stannite-type CZGSe, -1.2% uniaxial strain along [100] by PET-MAD-S 1.6 (machine-learned potential) → lowest zone-center optical phonon frequency (negative if imaginary) 62.38 cm⁻¹